[r²SCAN shifted to the HSE06 gap] AgCuP₂S₆ (C2/c): n(589 nm) nearly ⊥ ab = 2.80, RI at 589 nm (along b) = 2.88, index of refraction at 4° to the a-axis for a wavelength of 589 nm = 2.91
[r²SCAN+U+rVV10] Tl₂VI₄Cl₂ (C2/m): effective DOS Nv (T = 300 K) = 1.3e+20 cm⁻³, energy separation to the next valence band of the same spin = 0.00 eV, separation of the valence-band edges of the two spin channels = 0.01 eV